DFT results

With DD-RSH-CAM, we obtain for H in an interstitial position in orthorhombic Al2SrSe4 (Cccm, No. 66) an ε(+/−) − Ev of 2.52 eV and an Ec − ε(+/−) of 2.25 eV.

With HSE06, we obtain for interstitial N in amorphous GeO2 (mean over sites) (remark: this method failed its lab check; a learned potential made the glass) an ε(+/0) − Ev of 2.39 eV, an Ec − ε(+/0) of 2.84 eV, an ε(0/−) − Ev of 3.88 eV and an Ec − ε(0/−) of 1.35 eV.

With HSE06, we obtain for the Al-Al pair (Al_Si–Al_Si) in 4H-carborundum an ε(0/−) − Ev of 0.12 eV, an Ec − ε(0/−) of 3.02 eV, an ε(−/2−) − Ev of 0.82 eV and an Ec − ε(−/2−) of 2.32 eV.

With HSE06, we obtain for electrons trapped by the film itself in a-O0.5714In0.1429Ga0.1429Zn0.1429 (averaged over sites) (remark: this method failed its lab check; a learned potential made the glass; only 1 of 6 sites gave a value) an ε(0/−) − Ev of 3.33 eV, an Ec − ε(0/−) of -0.56 eV, an ε(−/2−) − Ev of 3.14 eV, an Ec − ε(−/2−) of -0.37 eV, an ε(0/2−) − Ev of 3.23 eV and an Ec − ε(0/2−) of -0.46 eV.

With r²SCAN with HSE06 band edges, we obtain for Tb incorporated on the Hg sublattice in cubic Rh2HgSe4 (Fd-3m, No. 227) (remark: further charges may be stable; 4f levels left out) an ε(+/0) − Ev of 0.94 eV and an Ec − ε(+/0) of 0.01 eV.

Calculations on an O interstitial in orthorhombic vanadia (Pnma, No. 62) with r²SCAN+rVV10 with HSE06 band edges yield an ε(4+/2+) − Ev of 0.35 eV, an Ec − ε(4+/2+) of 3.21 eV, an ε(2+/0) − Ev of 2.24 eV, an Ec − ε(2+/0) of 1.32 eV, an ε(0/2−) − Ev of 3.53 eV and an Ec − ε(0/2−) of 0.04 eV.

Calculations on H in an interstitial position in edgarbaileyite (Hg6Si2O7) with DD-RSH-CAM (remark: further charges may be stable) yield an ε(+/−) − Ev of 2.45 eV and an Ec − ε(+/−) of 0.34 eV.

Calculations on a missing O atom in rhombohedral ScY3O6 (R-3, No. 148) (Wyck. 18f, x/a = 0.03, y/b = 0.21, z/c = 0.4) with r²SCAN with HSE06 band edges (remark: further charges may be stable) yield an ε(−/2−) − Ev of 6.03 eV and an Ec − ε(−/2−) of 0.19 eV.

With r²SCAN with HSE06 band edges, we obtain for Ta on La's site in LaTa3O9 (Pnma) (remark: further charges may be stable) an ε(2+/+) − Ev of 3.39 eV, an Ec − ε(2+/+) of 0.91 eV and an ε(+/4−) − Ev of 4.08 eV.

Calculations on a missing S atom in monoclinic Ge2SiS4 (P21/c, No. 14) (Wyckoff position 4e at (0.25, 0.54, 0.41)) with HSE06 (remark: further charges may be stable) yield an ε(2+/0) − Ev of 1.03 eV and an Ec − ε(2+/0) of 2.01 eV.

Calculations on the C-vacancy pair (C_Si–v_N) in beta-trisilicon tetranitride with r2SCAN (remark: C_Si–v_N(-3) can rearrange into a lower defect; C_Si–v_N can rearrange into a lower defect) yield an ε(2−/3−) − Ev of 4.25 eV.

With r²SCAN+rVV10 with HSE06 band edges, we obtain for Mg incorporated on the Cu sublattice in tetragonal SnZnCuAgTe4 (I-4, No. 82) an ε(+/0) − Ev of 0.43 eV and an Ec − ε(+/0) of 0.01 eV.

With HSE06, we obtain for Cl on O's site in LaV3O9 (P21/m) (site 2e at 0.07 0.25 0.35) an ε(+/0) − Ev of 2.40 eV and an Ec − ε(+/0) of 1.80 eV.

With r2SCAN, we obtain for Zr incorporated on the Ti site in amorphous O60Sr20Ti20 (mean across sites) (remark: the same calculation in HSE06 failed its lab check; a learned potential made the glass) an ε(+/0) − Ev of 0.18 eV and an ε(0/−) − Ev of 3.43 eV.

Calculations on Zr incorporated on the La sublattice in rhombohedral MgLa2GeO6 (R-3, No. 148) with r²SCAN with HSE06 band edges yield an ε(+/0) − Ev of 4.96 eV, an Ec − ε(+/0) of 1.04 eV, an ε(0/−) − Ev of 5.34 eV, an ε(−/2−) − Ev of 5.56 eV and an Ec − ε(−/2−) of 0.43 eV.

Calculations on Mg on Zr's site next to Y on Zr's site in monoclinic ZrO2 (P21/c) with r2SCAN (remark: the host may rearrange around Mg_Zr–Y_Zr(+1)) yield an ε(+/0) − Ev of 0.05 eV.

With r²SCAN+rVV10 with HSE06 band edges, we obtain for a missing Se atom in rhombohedral CdMgTeSe (R3m, No. 160) (remark: further charges may be stable) an ε(2+/0) − Ev of 0.52 eV and an Ec − ε(2+/0) of 1.31 eV.

With HSE06, we obtain for Be incorporated on the B sublattice in monoclinic Cu2B2SeS3 (C2, No. 5) an ε(0/−) − Ev of 0.09 eV and an Ec − ε(0/−) of 2.48 eV.

Calculations on Sb incorporated on the Sn sublattice in tetragonal SnTiO4 (I41md, No. 109) with HSE06 yield an ε(+/0) − Ev of 3.08 eV and an Ec − ε(+/0) of 0.35 eV.

Calculations on H in an interstitial position in orthorhombic ZnCd2MgO4 (Imma, No. 74) with r²SCAN with HSE06 band edges yield an ε(+/0) − Ev of 1.92 eV and an Ec − ε(+/0) of 0.01 eV.

Calculations on the S-N pair (S_N–N_i) in hexagonal gallium(III) nitride with HSE06 yield an ε(+/0) − Ev of 1.10 eV and an Ec − ε(+/0) of 2.10 eV.

With HSE06, we obtain for Cu on the Ti site in triclinic TiCuPSe5 (P-1, No. 2) (atomic position 2i: 0.23, 0.5, 0.5) (remark: further charges may be stable) an ε(−/2−) − Ev of 0.60 eV and an Ec − ε(−/2−) of 0.33 eV.

With r²SCAN with HSE06 band edges, we obtain for a missing Cd atom in orthorhombic GaCdON (Pca21, No. 29) an ε(−/2−) − Ev of 1.62 eV and an Ec − ε(−/2−) of 0.03 eV.

Calculations on vanadium incorporated on the Si site in amorphous O55.56Na22.22Si22.22 (mean across sites) with HSE06 (remark: this method failed its lab check; a learned potential made the glass; HSE06 spreads holes too much in silica) yield an ε(+/0) − Ev of 1.58 eV, an Ec − ε(+/0) of 3.64 eV, an ε(0/−) − Ev of 3.62 eV and an Ec − ε(0/−) of 1.59 eV.